DFT results

| compound | space group | theory | remark | result |
|---|---|---|---|---|
| IrBi2 | #12 | HSE06 | - | unit cell volume (Z = 4) 312.3 Å³ |
| TiNiCu | Cmcm | BEEF-vdW | - | volume of the unit cell (Z = 4) 158.6 Å³ |
| body-centered cubic Mo | - | PBE | - | unit cell volume 31.51 Å³; number of atoms in the cell 2 |
| epsilon-TiH2 | - | PET-OMAD-S (machine-learned potential) | - | unit cell volume 41.71 Å³; number of formula units Z 2; volume per atom 6.951 Å³ |
| Pb5SSeTe3 | #107 | GFN1-xTB (tight binding) | - | unit cell volume (20 atoms) 562.6 Å³; volume per atom 28.13 Å³ |
| PbSnF2Cl2 | #99 | PET-MAD-S 1.6 (machine-learned potential) | - | cell volume (Z = 1) 120.2 Å³ |
| Fe3Al2Si3 | P-1 | r2SCAN | - | volume of the conventional unit cell (Z = 2) 191.4 Å³ |
| TiRu3 | #221 | HSE06 | - | unit cell volume (4 atoms) 55.03 Å³ |
| BiSbSTe2 | #8 | r2SCAN+D3(BJ) | - | conventional cell volume (20 atoms) 617.3 Å³ |
| Ba2ScAs2 | #72 | r2SCAN+rVV10 | - | unit cell volume (Z = 4) 643.0 Å³; volume per atom 32.15 Å³ |
| CuF2 | Cmce | r2SCAN+D3(BJ) | not the ground state | conventional cell volume 134.2 Å³; number of atoms in the cell 12 |
| SrLa3Al4O12 | #229 | r2SCAN | - | volume of the conventional unit cell 435.6 Å³; number of atoms in the cell 40 |
| YGe64 | #215 | revTPSS | - | unit cell volume 1575 Å³; number of atoms in the cell 65; volume per atom 24.23 Å³ |
| AlInGa2N2As2 | #6 | PBEsol | - | conventional cell volume 137.6 Å³; number of formula units Z 1 |
| YScSi3Ge3 | #12 | HSE06 | - | conventional cell volume 594.9 Å³; number of atoms in the cell 32 |
| Al2GaN3 | #164 | BLYP | - | volume of the unit cell (6 atoms) 54.63 Å³ |
| TaNb2N3 | #38 | MACE-MPA-0 (machine-learned potential) | - | volume of the conventional unit cell 260.5 Å³; number of atoms in the cell 24; volume per atom 10.85 Å³ |
| ScHfSe3 | #12 | r2SCAN | - | cell volume V 467.2 Å³; number of atoms in the cell 20 |
| Rb3NaAg2Sb2 | #6 | r2SCAN+rVV10 | - | conventional cell volume 275.0 Å³; number of formula units Z 1; volume per atom 34.37 Å³ |
| Sn2SiGeO8 | #71 | MACE-MPA-0 (machine-learned potential) | - | unit cell volume 255.6 Å³; number of formula units Z 2; volume per atom 10.65 Å³ |
| Mn3NiC | Pm-3m | r2SCAN | - | volume of the conventional unit cell 58.95 Å³; number of atoms in the cell 5; volume per atom 11.79 Å³ |
| Ga2AlN3 | #146 | AM05 | - | volume of the unit cell (hexagonal axes) 402.3 Å³; number of atoms in the cell 36; volume per atom 11.18 Å³ |
| Si7C | #25 | mBEEF | - | conventional cell volume (Z = 1) 136.8 Å³; volume per atom 17.10 Å³ |
| CuGaSe2 | P-4m2 | rMS-RPBEl | - | cell volume 88.99 Å³; number of atoms in the cell 4 |